Simulation summary

## ScCo3B2 [#191]
HSE03 results
remark: doubtful: it relaxed to a cell whose proportions differ from the given one's by over 8%
unit-cell volume (Z = 1): 59.59 Å³
volume per atom: 9.932 Å³